First-principles data

Within DFT-PBEsol, BaIn2 (space group Imma) (under biaxial strain of +0.75% in the (001) plane) is found to have a lowest optical phonon frequency at Γ (imaginary shown as negative) of 57.35 cm⁻¹.